First-principles data

Crystal, Space group, Theory, Result
Ba2Cu3O4Cl2, I4/mmm, optB88-vdW, unit cell volume (Z = 2) 427.5 Å³
HfMoC2, P63/mmc, DFT (r2SCAN), unit cell volume (8 atoms) 89.44 Å³
Ca4HgTe4S, Immm, hybrid DFT (HSE06), volume of the unit cell (Z = 2) 603.6 Å³
CdHg2BeTe4, I-4, DFT-PBEsol, unit cell volume 490.9 Å³; number of formula units Z 2; volume per atom 30.68 Å³